Formula, Space group, Theory, Remark, Result
rhombohedral Ni5H4, R-3m, PBEsol+DMFT at 600 K with a fixed double counting, -, share of the density of states projected onto magnetic ions at the poorer gap edge in dynamical mean-field theory (0 if there is no gap or a wide band sets it) 0.00 %
glassy Si17.5B14P3.5O64.9, -, DFT-r2SCAN, a learned potential made the glass, ε_s 3.76